Pt₂Te (space group #194) was studied in r²SCAN, where its real relative permittivity (n² − k²) at 633 nm equals -12 and its imaginary permittivity ε″ at 633 nm equals 25.
Within r²SCAN, Hf4AlAs (space group I422) is found to have a real relative permittivity (n² − k²) at 633 nm of 6.2 and an imaginary permittivity ε″ at 633 nm of 18.
Ti4AlC2P (space group P-6m2) was studied in r²SCAN, where its real relative permittivity (n² − k²) at 633 nm equals 4.7 and its imaginary permittivity ε″ at 633 nm equals 18.
Within r²SCAN, MoFeNi6 (space group P4/mmm) is found to have a real relative permittivity (n² − k²) at 633 nm of -10 and an imaginary permittivity ε″ at 633 nm of 43.
Sr4ZnIn3 (space group P4/mmm) was studied in r²SCAN, where its real relative permittivity (n² − k²) at 633 nm equals -7.2 and its imaginary permittivity ε″ at 633 nm equals 12.
Within r²SCAN, Zr₂Pd₂CuAuIn₂ (space group #115) is found to have a real relative permittivity (n² − k²) at 633 nm of -0.10 and an imaginary permittivity ε″ at 633 nm of 12.
Within r²SCAN, Y₃Au₂Zn₉ (space group #71) is found to have a real relative permittivity (n² − k²) at 633 nm of -10 and an imaginary permittivity ε″ at 633 nm of 20.
Within r²SCAN, V₆W₅Al (space group #65) is found to have a real relative permittivity (n² − k²) at 633 nm of -2.1 and an imaginary permittivity ε″ at 633 nm of 26.